We ran PBE0 on ordered PbCd1.5Hg0.5SeTe2 (space group Cm) (remark: doubtful: it includes the strain energy of another functional's geometry) and found that its energy of mixing from PbCd2SeTe2 and PbHg2SeTe2 in the Cm structure is -2.597 meV/atom.